DFT results

half-Heusler HfPdSn (F-43m) by HSE06+D3 => cell volume (12 atoms) 242.3 Å³
trigonal Ag2Cu7 (P-31m) by MACE-MPA-0 (machine-learned potential) => cell volume 121.5 Å³, number of formula units Z 1